Calculated properties

crystal; symmetry; system; theory; remark; result; experimental value
In8IrO8; Fm-3m, No. 225; -; DFT (r2SCAN); -; "relative change in magnetic moment per unit volumetric strain, (dM/M)/(dV/V) 0.36; bulk modulus 133 GPa"; -
rhombohedral LaAlO3; R-3c; +1.2% uniaxial strain along [1-100]; DFT (r2SCAN); -; "cell parameter a 5.411 angstrom; lattice constant c 13.09 angstrom; ρ_calc 6.472 g/cm3; average distance from each atom to its closest neighbor 2.029 angstrom; shortest O–X distance (X in the first shell) 1.901 angstrom; longest O–neighbour distance in the first coordination sphere 1.919 angstrom"; "unstrained LaAlO3 (pseudocubic, R-3c): a = 3.792 Å (298 K, pseudocubic cell); unstrained LaAlO3 (rhombohedral perovskite, R-3c): density 6.51 g/cm³"
BaSmCuSe2S; Cmcm; -; r2SCAN+rVV10 shifted to the HSE06 gap; 4f levels left out; "computed E_onset − Eg 0.72 eV; direct absorption edge (α = 10 μm⁻¹) 3.50 eV; direct absorption coefficient at 589 nm 0.00 per μm; ideal PCE at 0.5 μm absorber thickness (direct transitions only) 9.1 %"; -
Ta4CoSi; I422, No. 97; -; DFT (r2SCAN); -; "ρ_calc 14.29 g/cm3; formation energy ΔEcp relative to the most competing phases -36 meV per atom; E_coh 7.30 eV atom⁻¹; N(EF) 0.77 per eV per atom"; -
Fe5NiB6; Amm2, No. 38; P replacing B (P_B) (site 1 of 4), 1 in every 18 substituted; DFT (r2SCAN); doubtful: it relaxed to a cell whose proportions differ from the given one's by over 8%; "mean density of states in a window of roughly ±0.4 eV centred on EF 0.445 states/eV per atom; near-EF spin polarization -39.39 %; net spin magnetic moment per cell 26.33 μB; max. atomic spin moment ms 2.117 μB"; -
MnFeSbO6; P42nm, No. 102; -; r2SCAN+U; without LO-TO splitting; ω_max(Γ) 770 cm-1; -
Ti2Nb4Si3C3; C2/c; -; DFT (r2SCAN); -; "Ti 3d PDOS at EF (states/eV/Ti atom) 0.78; Nb 4d PDOS at EF (states/eV/Nb atom) 0.73; Si 3p PDOS at EF (states/eV/Si atom) 0.24; C 2p PDOS at EF (states/eV/C atom) 0.063"; -
YScMgAg; P4mm, No. 99; -; DFT (r2SCAN); -; cell volume per atom 23.6 Å^3/atom; -